First-principles data

Th3P4-type Nd<sub>3</sub>S<sub>4</sub> was studied in r²SCAN, where its volume-normalized absorption cross section of a small nanosphere in water (400–700 nm) equals 5.7 μm²/μm³ and its volume-normalized absorption cross section of a small nanosphere in water (700–1350 nm) equals 12 μm²/μm³.